Calculated properties

formula & space group & case & theory & remark & result \\
\hline
Zn2GeSe4 & I-4 & - & r2SCAN & signs depend on the cell's orientation & piezoelectric stress coefficient (e14) 0.07 C/m²; piezoelectric stress coefficient (e15) 0.06 C/m²; piezoelectric stress coefficient (e31) 0.02 C/m²; piezoelectric stress coefficient (e36) 0.07 C/m² \\
ditantalum silicide (Ta$_{2}$Si) & I4/mcm, No. 140 & (100)-oriented surface, top layer half a layer of Si, then Ta & r2SCAN & - & tensile surface stress averaged over directions 3.5 N/m \\
TiMoPtAl$_{3}$ & Amm2, No. 38 & - & r2SCAN+SOC & - & formation energy -0.62 eV per atom \\
Ta2CoRhSn2 & Pm & - & r2SCAN & - & electron mass (at 5° from the normal to the bc plane) 1.1 m_e; electron mass (along b) 1.4 m_e; electron mass (at 5° from c) 2.6 m_e \\
C$_{13}$H$_{11}$CuNO$_{4}$ & Cc, No. 9 & - & r2SCAN+rVV10 & - & site moments (N) 0.06 μB; site moments (Cu) 0.67 μB \\
chalcopyrite MgSiP2 & I-42d & - & r2SCAN & signs depend on the cell's orientation & electrons' part of the Pockels coefficient (r63) -2.71 pm/V; electrons' part of the Pockels coefficient (r41) -2.61 pm/V \\
RbAuS & Cmcm, No. 63 & - & r2SCAN+rVV10 and r2SCAN & - & electron Frohlich coupling 2.06; electron polaron binding 31 meV; electron polaron mass 0.67 m_e; hole Frohlich coupling 3.05; hole polaron binding 46 meV; hole polaron mass 2.0 m_e \\
Sc$_{6}$Ga$_{2}$O & Fm$\bar{3}$m, No. 225 & - & r2SCAN & - & volume 18.6 Å³ per atom \\